According to r²SCAN with HSE06 band edges, F on S's site in CuGaOS (space group P21/c) has a (+1/-1) transition level above the valence band of 1.02 eV and a (+1/-1) transition level below the conduction band of 0.32 eV.
At the r²SCAN+rVV10 with HSE06 band edges level, Ge on P's site in Ba2In5P5 (space group Pnma) (site 4c at 0.3 0.25 0.12) shows a (0/-1) acceptor level above the valence band of 0.03 eV and a (0/-1) acceptor level below the conduction band of 0.83 eV.